First-principles data

At the PET-MAD-S 1.6 (machine-learned potential) level, Cs<sub>3</sub>FrBr<sub>4</sub>Cl<sub>4</sub> (Amm2) shows a unit-cell volume of 997.1 Å³, a number of atoms in the cell of 24 and a volume per atom of 41.54 Å³.
According to PET-OMat-S (machine-learned potential), CoPt3 (Pm-3m) has a volume of the unit cell (4 atoms) of 58.52 Å³.